Simulation summary

Compound & Symmetry & Case & Theory & Result \\
\hline
MgCdSe2 & Pmc21 & electrons & r2SCAN with spin–orbit coupling & Seebeck coefficient at 600 K (doping 1e+18 per cm³) -362 μV/K; Seebeck coefficient at 600 K (doping 1e+19 per cm³) -177 μV/K; Seebeck coefficient at 600 K (doping 1e+20 per cm³) -55 μV/K \\
tetragonal CuAl2S4 & I-42m & - & DFT-r2SCAN & magnetic moment 0.1 μB per atom \\
Ac2GeF8 & C2 & - & DFT-r2SCAN & energy above hull 104 meV/atom; cohesive energy 5.47 eV/atom; density 6.68 g/cm³; formation energy with spin-orbit coupling -3.830 eV/atom \\
monoclinic Cs3La2PuSe6 & C2/m & - & r2SCAN+rVV10 & distance to the next valence band of its spin 0.10 eV; distance to the valence top of the other spin 1.07 eV \\
Ti5ON4 & Immm & - & DFT-r2SCAN & formation energy -2.1 eV per atom \\
trigonal KYCu2Sb2 & P-3m1 & - & r2SCAN+rVV10 & mean Bader basin volume (K) 22.4 Å³; mean Bader basin volume (Y) 15.9 Å³; mean Bader basin volume (Cu) 19.2 Å³; mean Bader basin volume (Sb) 37.0 Å³ \\
monoclinic In2NbCl6 & P21/c & - & r2SCAN+rVV10 & energy above hull 47 meV/atom; cohesive energy 3.58 eV/atom; density 3.72 g/cm³ \\
orthorhombic NiGe & Pnma & (011) surface, ending in Ge over Ni & DFT-r2SCAN & surface energy 1.3 J/m² \\
tetragonal LaNpO2I2 & P4mm & - & DFT-HSE06 & calculated band gap 3.0 eV \\
rhombohedral Hf2AuAl3 & R-3m & (02-21) surface plane & DFT-r2SCAN & work function 4.1 eV \\
MgAu4ZnAl2 & R-3m & - & DFT-r2SCAN & mean Bader basin volume (Mg) 5.3 Å³; mean Bader basin volume (Au) 24.4 Å³; mean Bader basin volume (Zn) 11.3 Å³; mean Bader basin volume (Al) 7.9 Å³ \\
Mg2IrGa3 & Cmcm & - & DFT-r2SCAN & volume 16 Å³ per atom \\
orthorhombic Nb2Ni2GeSi & Pmc21 & - & DFT-r2SCAN & volume 14 Å³ per atom \\
orthorhombic Sc2Pd2Ga & Immm & (100) surface plane, 8.5 Å film & DFT-PBEsol & density of states within about 0.2 eV of the Fermi level 0.763 states/eV per atom \\
WPd6Cu & P4/mmm & - & DFT-r2SCAN & interband ε2 (3 eV) 19; interband ε2 (5 eV) 6.4 \\
monoclinic PdTaF6 & C2/m & - & r2SCAN+rVV10 & electron effective mass 49.00 electron masses \\